| Formula | Symmetry | Method | Result |
|---|---|---|---|
| La2MgSn8 | P4/mmm | r²SCAN | energy above hull 69 meV/atom; cohesive energy 3.62 eV/atom; states at Fermi level 0.50 per eV per atom; unenhanced Sommerfeld coefficient 12.9 mJ/(mol K²); density 6.81 g/cm³; formation energy with spin-orbit coupling -0.375 eV/atom |
| AuSn2 with Pt on 2 of 8 Au sites | - | r²SCAN | volume change on forming from the elements 0.69 %; heat of formation -0.2547 eV/atom; energy above competing phases 0.0045 eV/atom |